Sn2Mn3 (Pnma), -2.25% biaxial strain in the (001) plane; DFT-HSE06; computed band gap: 0.00 eV
SnIr6Mg5 (Cmmm); DFT-HSE06; computed band gap: 0.00 eV